* monoclinic Ta₂O₅ (tantalum(V) oxide) (No. 12), conduction electrons: HSE06 + spin-orbit coupling maximum power factor per unit relaxation time (PF/τ) at 300 K 9.6 ×10¹⁰ W/(m K² s), maximum power factor per unit relaxation time (PF/τ) at 600 K 32 ×10¹⁰ W/(m K² s), maximum power factor per unit relaxation time (PF/τ) at 900 K 59 ×10¹⁰ W/(m K² s)
* beta-magnesium molybdate, conduction electrons: r²SCAN + spin-orbit coupling maximum power factor per unit relaxation time (PF/τ) at 300 K 6.5 ×10¹⁰ W/(m K² s), maximum power factor per unit relaxation time (PF/τ) at 600 K 9.5 ×10¹⁰ W/(m K² s), maximum power factor per unit relaxation time (PF/τ) at 900 K 10 ×10¹⁰ W/(m K² s)
* Sr3Nb2O8 (R-3m), holes: r²SCAN + spin-orbit coupling maximum power factor per unit relaxation time (PF/τ) at 300 K 27 ×10¹⁰ W/(m K² s), maximum power factor per unit relaxation time (PF/τ) at 600 K 33 ×10¹⁰ W/(m K² s), maximum power factor per unit relaxation time (PF/τ) at 900 K 32 ×10¹⁰ W/(m K² s)
* NbOBr3 (P-421m), electrons: r²SCAN + spin-orbit coupling (remark: The electrons are so heavy that they may hop rather than move in bands, which the calculation assumes) maximum power factor per unit relaxation time (PF/τ) at 300 K 5.2 ×10¹⁰ W/(m K² s), maximum power factor per unit relaxation time (PF/τ) at 600 K 7.8 ×10¹⁰ W/(m K² s), maximum power factor per unit relaxation time (PF/τ) at 900 K 10 ×10¹⁰ W/(m K² s)